Simulation summary

Crystal; Symmetry; System; experimental value; Functional; Remark; Result
a-SiAlON (31.6 at.% Si, 7.9 at.% Al, 31.5 at.% O and 29 at.% N); -; -; -; r2SCAN+rVV10; a learned potential made the glass; "high-frequency dielectric constant 3.18; relative permittivity εr (static) 6.87"
cubic TiAu3Te4; P-43m; -; -; r2SCAN+rVV10; -; "5d-projected local density of states at the Fermi level per eV per gold atom 0.31; 3d-projected local density of states at the Fermi level per eV per titanium atom 1.06; 5s-projected local density of states at the Fermi level per eV per tellurium atom 0.004; 5p-projected local density of states at the Fermi level per eV per tellurium atom 0.64"
orthorhombic Al4YMg; Immm; -; -; SevenNet-l3i5 (machine-learned potential); -; compression modulus 64 GPa
orthorhombic FeYb2SbO7; Imma; -; -; r2SCAN+U; -; "average Bader volume per Yb atom 12.3 Å³; average Bader volume per Fe atom 7.7 Å³; average Bader volume per Sb atom 8.9 Å³; average Bader volume per O atom 12.8 Å³"
orthorhombic Bi3Y4As; Cmmm; -; -; r2SCAN+rVV10; -; "imaginary part of the dielectric constant due to interband transitions at 0.5 eV 6.5; imaginary part of the dielectric constant due to interband transitions at 0.75 eV 1.9; imaginary part of the dielectric constant due to interband transitions at 1 eV 9.5; imaginary part of the dielectric constant due to interband transitions at 1.25 eV 15; imaginary part of the dielectric constant due to interband transitions at 1.5 eV 13; imaginary part of the dielectric constant due to interband transitions at 2 eV 12"
tetragonal Al2Ru; I4/mmm; -; -; r2SCAN; -; "one-dimensional rms displacement of Ru atoms at 0 K 0.031 Å; one-dimensional rms displacement of Al atoms at 0 K 0.047 Å"
triclinic V12O29; P-1; -; -; r2SCAN+U; -; "elastic modulus c11 270 GPa; elastic modulus c12 76.6 GPa; elastic modulus c13 47.6 GPa; elastic modulus c22 138 GPa; elastic modulus c23 21.4 GPa; elastic modulus c33 96.4 GPa"
orthorhombic Hg3Rb2Se4; Ibam; -; -; r2SCAN+rVV10 shifted to the HSE06 gap; -; "calculated absorption edge offset above Eg 0.27 eV; direct optical absorption onset E_onset at 10 μm⁻¹ 3.07 eV; α at 589 nm (direct transitions only) 0.00 per μm; η_max of an ideal 0.5 μm thick solar cell (direct transitions only) 14.2 %"
orthorhombic MoNbO5; Amm2; P = 2 GPa; -; SevenNet-0 (machine-learned potential); -; V/N 14 Å³/atom
B2 nickel monosilicide; Pm-3m; -; -; r2SCAN; -; "average vibrational frequency of the nickel atoms 145 1/cm; average vibrational frequency of the silicon atoms 272 1/cm"
Ba3InTc2O9; P63/mmc; -; -; HSE06; -; calculated Eg 0.0 eV
amorphous Si41B34Li25 oxide; -; -; -; r2SCAN+rVV10; a learned potential made the glass; "harmonic cV at 100 K 0.315 J/(g K); harmonic cV at 150 K 0.493 J/(g K); harmonic cV at 200 K 0.646 J/(g K); harmonic cV at 250 K 0.776 J/(g K); harmonic cV at room temperature 0.886 J/(g K); harmonic cV at 400 K 1.05 J/(g K)"
anatase titanium(IV) oxide; -; defect pair of a F dopant on an O site and a N dopant on an O site (F_O–N_O); -; HSE06; "F_O–N_O(+6) has rearranged away from the named sites; F_O–N_O(+6) may not be converged"; E_bind (isolated defects minus complex) for F_O[+] + N_O[5+] → (F_O–N_O)[6+] -0.17 eV
orthorhombic BiBaO2Cl; Cmcm; 300 K; -; r2SCAN; -; "median group velocity of heat-carrying phonons along the direction of lowest thermal conductivity 1.2 km s⁻¹; median lifetime of phonons carrying heat along the worst-conducting direction 23 ps"
tetragonal AlAs (aluminium arsenide); P42/mnm; -; "AlAs (phase not stated): electronic permittivity = 8.16 (printed as refractive index squared); AlAs (zincblende, F-43m): refractive index = 3.178 (300 K)"; r2SCAN shifted to the HSE06 gap; -; "RI (long-wavelength limit) 2.79; high-frequency dielectric constant ε∞ 7.80; index of refraction n for 589 nm light 3.05; double refraction at long wavelengths 0.051; birefringence (λ = 589 nm) 0.093; direct optical absorption onset E_onset at 1 μm⁻¹ 2.93 eV"
tetragonal RuIr5; P4/mmm; -; -; r2SCAN; -; V/N 14 Å³/atom
YSeF; P63mc; -; -; LDA; -; average electron effective mass 1.08 m_e
RhPdCuSn; F-43m; -; -; r2SCAN; -; enthalpy of formation -0.4 eV per atom
orthorhombic CrMnCuS4; Imma; -; -; r2SCAN; -; total magnetic moment per atom 0.9 μB per atom
cubic Be4SeO3; P-43m; -; -; LDA; -; average electron effective mass 0.44 m_e
orthorhombic La4SiSbN; Cmcm; -; -; r2SCAN+rVV10; -; "zz component of the N electric-field-gradient tensor in its principal axis system 2.96 ×10²¹ V/m²; ηQ(N) 0.11; magnitude of the N quadrupole coupling constant 1.46 MHz; position of the highest-frequency peak in the nitrogen NQR spectrum 1.14 MHz"
BaBe2N2; I4/mcm; -; -; r2SCAN+rVV10; -; enthalpy of formation -1.2 eV per atom
orthorhombic Co5Re; Pmmn; -; -; r2SCAN; -; "ρ 11.96 g/cm³; E_hull (compound itself excluded from the hull) 150 meV atom⁻¹; cohesive energy of the solid 5.05 eV per atom; total DOS at the Fermi energy 0.97 per eV per atom"
KTl2Pa3S8; R3m; -; -; r2SCAN+rVV10; -; site-resolved magnetic moment (Pa) 0.58 μB